Computed values

compound, space group, case, theory, AMSET input static dielectric constant ε_0, effective PO phonon energy ħω_PO [meV]
ZnInAsSe, #31, "temperature: 900, bands: hse06, carriers: electrons, doping: 19", phonons at Γ and the response to a field (r2SCAN), 12.5, 27